Computed values

Sr2Ru2Si2B [C2/m] by r2SCAN -> unit cell volume 286.0 Å³, number of atoms in the cell 14
HgCd3Se2Te2 [R3m] by Stillinger-Weber (force field) -> unit cell volume (hexagonal axes, 24 atoms) 736.9 Å³
ScSbO4 [C2/c] by r2SCAN -> unit cell volume (24 atoms) 269.3 Å³, volume per atom 11.22 Å³
PbGeTe4 [I422] by rMS-RPBEl -> unit cell volume 368.9 Å³, number of formula units Z 2
Sr2YbTaO6 [P21/c] by r2SCAN -> unit cell volume (20 atoms) 276.6 Å³
IrO2 [P42/mnm] by PBEsol -> unit cell volume 63.65 Å³, number of formula units Z 2
Ge5S2Te3 [Cm] by PET-MAD-S 1.6 (machine-learned potential) -> unit cell volume 510.2 Å³, number of formula units Z 2
Li2Cu3 [P-1] by PBEsol -> unit cell volume (Z = 2) 129.9 Å³
RhTi6S12 [C2/m] by r2SCAN -> unit cell volume 693.1 Å³, number of formula units Z 2, volume per atom 18.24 Å³
zinc-blende cadmium selenide [F-43m] by PBEsol -> unit cell volume (8 atoms) 226.4 Å³, volume per atom 28.31 Å³
L12 PtNi3 by HSE06 -> unit cell volume (Z = 1) 50.66 Å³
Ba3CaSe4 [Pm-3m] by OFR2 -> unit cell volume 264.6 Å³, number of formula units Z 1
Ca2FeCrO6 [P21/c] by r2SCAN -> unit cell volume (Z = 2) 210.8 Å³, volume per atom 10.54 Å³
CsZnScSe3 [Cmcm] by r2SCAN -> unit cell volume 679.2 Å³, number of formula units Z 4
Sr2AlSbO6 [P-3m1] by r2SCAN -> unit cell volume (30 atoms) 365.4 Å³
Co2NiAl3 [C2/m] by BEEF-vdW -> unit cell volume (12 atoms) 146.9 Å³